AgCd₁₅O₈Te₈ [C2] by r²SCAN -> unit cell volume (Z = 2) 1517 Å³